Computed values

hexagonal La2O3 (P-3m1), Y on La's site next to Y on La's site by DFT (r2SCAN) => lowest total energy found for defects 5.45 Å apart minus that of the nearest pair in the 0 charge state 0.03 eV, lowest total energy found for defects 5.51 Å apart minus that of the nearest pair in the 0 charge state 0.05 eV
GeBi2S2Te2 (No. 25), under 1 GPa pressure by DFT (r2SCAN) => unit-cell parameter a 5.838 Å, b lattice parameter 6.021 Å, length of lattice vector c 11.94 Å, volumetric mass density 6.408 g/cm^3, average nearest-neighbor distance 2.647 Å, minimum first-shell coordination distance d_min of S 2.267 Å